DFT results

r2SCAN gives Sc3S2 (scandium sulfide) in R-3c, no. 167 an electron occupation of the 3d subshell per scandium atom of 2.0, a centroid of the occupied Sc 3d PDOS (E_F = 0) of -2.29 eV, an electron occupation of the 3p subshell per sulfur atom of 4.7 and a centroid of the occupied S 3p PDOS (E_F = 0) of -5.39 eV. HSE06 + spin-orbit coupling gives electron transport in γ-TeO2 in P2_12_12_1, no. 19 a Seebeck coefficient S at T = 600 K and doping concentration 1e+18 cm⁻³ of -622 uV/K, a Seebeck coefficient S at T = 600 K and doping concentration 1e+19 cm⁻³ of -424 uV/K, a Seebeck coefficient S at T = 600 K and doping concentration 1e+20 cm⁻³ of -236 uV/K and a Seebeck coefficient S at T = 600 K and doping concentration 1e+21 cm⁻³ of -88 uV/K. r2SCAN gives Pa2MoSi2 (protactinium molybdenum silicide) in P4/mbm, no. 127 a reflectivity at 450 nm of 54 %, a reflectivity at 550 nm of 55 %, a reflectivity at 633 nm of 58 % and a reflectivity at 650 nm of 58 %. r2SCAN + spin-orbit coupling gives p-type transport in tetragonal SrZrO3 a peak τ-scaled power factor σS²/τ at room temperature of 31 ×10¹⁰ W/(m K² s), a peak τ-scaled power factor σS²/τ at 600 K of 57 ×10¹⁰ W/(m K² s) and a peak τ-scaled power factor σS²/τ at 900 K of 70 ×10¹⁰ W/(m K² s). r2SCAN predicts that V6Mo5Cr intermetallic in Cmmm, no. 65 has a net magnetic moment μ of 0.00 μB/atom. r2SCAN+rVV10 predicts that Pm-3m YAg(110)/F-43m zinc selenide (110) has a minimum atom–atom distance between film and substrate of 2.52 Å and an interfacial dipole of -1.00 eV. r2SCAN gives Sc3P2S in Immm, no. 71 a bulk modulus B_0 of 104 GPa. r2SCAN gives ordered Sr0.5Ca0.5Ga0.5Al0.5 in Amm2, no. 38 an ε′(633 nm) of -1.1 and an ε_2 at 633 nm of 11. r2SCAN gives Mg3ZrO5 (magnesium zirconium oxide) in Cmcm, no. 63 a mass density of 4.51 g/cm3, an energy relative to competing phases of 67 meV atom⁻¹ and an energy of cohesion of 5.94 eV atom⁻¹. r2SCAN predicts that InSb (indium antimonide) in Cmcm, no. 63 (+1% isotropic strain within the (010) plane) has a lattice constant a of 6.138 Å, a b-axis lattice constant of 6.130 Å, a unit-cell parameter c of 18.60 Å, a mass density of 6.737 g/cm3, a mean nearest-neighbour (NN) spacing of 2.971 Å and a shortest center-to-vertex distance in the Sb coordination polyhedron of 2.859 Å. As measured, unstrained InSb (F-43m) has a density of 5.77 g/cm³ (300 K). r2SCAN+rVV10 predicts that PSeBr in P2_1/c, no. 14 has an energy above the hull (EAH) of 17 meV atom⁻¹, an energy of cohesion of 2.77 eV atom⁻¹ and a mass density of 3.81 g/cm3. r2SCAN predicts that Mg3Ga3Al intermetallic in C2/m, no. 12 has a lightness in the CIE L*a*b* color space of 86, a redness (a*) of -3, a b* of -5 and a CIELAB chroma of 6. r2SCAN+DMFT at 600 K with a fixed double counting predicts that TaMn2SiC2 in P6_3/mmc, no. 194 (double counting: fixed, bands: r2scan, kelvin: 600) has a magnetic-ion character at the poorer band edge in DMFT, set to 0 if gapless or if a wide band determines the gap of 0.00 %. r2SCAN predicts that MoSi2-type OsAl2 has a bulk modulus B_0 of 206 GPa. r2SCAN+rVV10 gives TiVMo2Se4Te4 in P3m1 (2 + 2 superlattice) a mass density of 6.551 g/cm3, a mean nearest-neighbour (NN) spacing of 2.618 Å, a lattice constant a of 3.490 Å, a unit-cell parameter c of 53.69 Å, a mean bond length at the Ti site for 6-fold coordination of 2.611 Å and a mean bond length at the V site for 6-fold coordination of 2.572 Å. r2SCAN gives YZr4N4 (yttrium zirconium nitride) in I4/m, no. 87 an Im ε_inter at ħω = 0.5 eV of 61, an Im ε_inter at ħω = 0.75 eV of 51, an Im ε_inter at ħω = 1 eV of 39, an Im ε_inter at ħω = 1.25 eV of 26, an Im ε_inter at ħω = 1.5 eV of 21 and an Im ε_inter at ħω = 2 eV of 18. AM05 gives W substituting for As in BaMg2As2O8 in R-3 (1 in 8) a net spin magnetisation per cell of 0.925 μ_B and a maximum site-projected spin moment of 0.608 μ_B. r2SCAN gives SrHf(BO3)2 in R-3 (at 300 K) a κ_ph of 5.0 W/(m·K), an isotope-pure lattice thermal conductivity (LTC) of 5.0 W/(m·K), a phonon thermal conductivity κ_ph in grains of size 100 nm of 3.6 W/(m·K), a thermal diffusivity due to phonons of 2.2 mm²/s, an isochoric volumetric heat capacity of 2.22 MJ/(m³ K) and a mode-heat-capacity-weighted average anharmonic linewidth as a percentage of frequency of 2.0. r2SCAN with HSE06 band edges predicts that the point defect V_K in K2Pb(OH)6 in R-3, no. 148 (in equilibrium with the host's decomposition products) (remark: further charges may be stable) has a defect formation energy with E_F halfway between the VBM and CBM of 2.02 eV. r2SCAN predicts that rhombohedral CuScO2 has a first-neighbor distance r(Cu–O) of 1.82 Å and a first-neighbor distance r(Sc–O) of 2.12 Å. r2SCAN+rVV10 gives C15H12BrNO2S in P-1, no. 2 an electron occupation of the 2p subshell per nitrogen atom of 3.6, a barycentre of the filled part of the N 2p band referenced to the valence band edge E_v of -4.30 eV, an electron occupation of the 3p subshell per sulfur atom of 3.8, a barycentre of the filled part of the S 3p band referenced to the valence band edge E_v of -3.73 eV, an electron occupation of the 4p subshell per bromine atom of 5.0 and a barycentre of the filled part of the Br 4p band referenced to the valence band edge E_v of -2.83 eV. HSE06 gives Mg2HgGe in Fm-3m a formation energy per atom of -0.17 eV atom⁻¹. r2SCAN predicts that cubic ZrOS has a one-dimensional r.m.s. amplitude of vibration of zirconium atoms at 298 K of 0.065 Å, a one-dimensional r.m.s. amplitude of vibration of oxygen atoms at 298 K of 0.077 Å and a one-dimensional r.m.s. amplitude of vibration of sulfur atoms at 298 K of 0.072 Å. r2SCAN predicts that Y2Ni4GeP3 in P-4m2, no. 115 has an EFG V_zz (Y) of 2.33 ×10²¹ V/m², an EFG asymmetry parameter η at the Y site of 0.90, an EFG V_zz (Ge) of -13.5 ×10²¹ V/m², an EFG asymmetry parameter η at the Ge site of 0.00, a Ge quadrupolar coupling constant C_Q (absolute value) of 63.9 MHz and a position of the highest-frequency peak in the germanium NQR spectrum of 10.7 MHz. r2SCAN+rVV10 gives MgInGaSe4 (magnesium indium gallium selenide) in I-4, no. 82 an electron DOS effective mass of 0.21 m_e, a conduction-band effective DOS at room temperature of 2.4e+18 per cm³, a ΔE to next CB of 1.17 eV, a valence-band hole effective mass of 1.6 m_e, a m*_DOS,h of 5.8 m_e and a valence-band effective DOS at room temperature of 3.5e+20 per cm³. HSE06 gives Li2Cd2O3 (lithium cadmium oxide) in C2/m, no. 12 a computed energy gap of 1.64 eV. HSE06 gives Be_Si–B_Si in 4H-SiC a pairing energy (positive means attraction) for Fermi energy at the valence band edge of 0.67 eV, a pairing energy (positive means attraction) for Fermi energy at mid-gap of -0.55 eV, a pairing energy (positive means attraction) for Fermi energy at the conduction band edge of -1.00 eV and a pairing energy (positive means attraction) for neutral pair from neutral constituents of 0.67 eV. r2SCAN+rVV10 gives K2TlSmI6 in R3 (remark: 4f levels left out) a computed energy gap of 3.26 eV. r2SCAN predicts that a (100) slab of Rb2NaLaF6 (rubidium sodium lanthanum fluoride) in I4/m, no. 87 (9.5-Å-thick slab) has a computed lowest direct band-gap energy E_dir of 5.355 eV. r2SCAN+rVV10 gives o-SiP2 in Pbam, no. 55 (evaluated at temperature T = 600 K) a median velocity of phonons carrying heat along the best-conducting direction of 3.3 km s⁻¹ and a median lifetime of the phonons responsible for heat conduction along the easiest heat-flow direction of 13 ps. r2SCAN predicts that YbRhGe (ytterbium rhodium germanide) in Pnma, no. 62 has a mean net atomic charge of Yb from Bader analysis of 1.40 e, a mean net atomic charge of Rh from Bader analysis of -0.99 e and a mean net atomic charge of Ge from Bader analysis of -0.41 e. MS2 gives Sr4Cd intermetallic in Pm-3m, no. 221 a formation energy per atom of 0.02 eV atom⁻¹.